DFT results

Task: estimate the MACE-MPA-0+D3(BJ) (machine-learned potential) result for Al2TeSe (R3m).
Answer: unit-cell volume (hexagonal axes) 326.7 Å³ and number of atoms in the cell 12

Task: estimate the PBE result for Zn$_{3}$Co$_{2}$La (P6/mmm).
Answer: unit-cell volume (6 atoms) 98.52 Å³